Crystal  Space group  Method  Remark  Result
Ga2Sm2Te  #166  rev-vdW-DF2  -  unit cell volume (hexagonal axes) 377.6 Å³; number of formula units Z 3
antiperovskite La3AlN  Pm-3m  vdW-DF-cx  -  unit cell volume 130.3 Å³; number of atoms in the cell 5
beta-PbO2  P42/mnm  MACE-MPA-0 (machine-learned potential)  -  unit cell volume 89.19 Å³; number of atoms in the cell 6
YCe3Rb3S8  #166  r2SCAN+rVV10  -  unit cell volume (hexagonal axes, Z = 3) 1360 Å³
MnCaLi3N3  #148  r²SCAN  -  unit cell volume (hexagonal axes, Z = 6) 517.4 Å³
In2Al2N3P  C2  GGA-PBEsol  -  unit cell volume (Z = 2) 235.4 Å³
AuFe2Nb3  #123  HSE  doubtful  unit cell volume (6 atoms) 96.90 Å³; volume per atom 16.15 Å³
C2H6Zn  #14  HSE06+D3  -  unit cell volume 359.5 Å³; number of atoms in the cell 36
Al2Nb6O11  P-3m1  HSEsol  -  unit cell volume (Z = 1) 216.0 Å³
RuO2  P42/mnm  DFT-LDA  -  unit cell volume 60.22 Å³; number of atoms in the cell 6
W3MoSe7Te  #156  HSE06+D3(BJ)  -  unit cell volume (12 atoms) 232.7 Å³; volume per atom 19.39 Å³
ZnCdMg2Te4  #115  r²SCAN  -  unit cell volume 262.5 Å³; number of atoms in the cell 8
Na2Te  #139  GGA-PBE  -  unit cell volume (Z = 2) 197.4 Å³
Cu4Cd2SiGeS8  Amm2  SevenNet-l3i5 (machine-learned potential)  -  unit cell volume 637.1 Å³; number of atoms in the cell 32; volume per atom 19.91 Å³
TiPbO3  #148  HSE  -  unit cell volume (hexagonal axes) 553.8 Å³; number of formula units Z 6; volume per atom 18.46 Å³
Ge2SbInTe5  #156  rVV10  -  unit cell volume (Z = 2) 567.6 Å³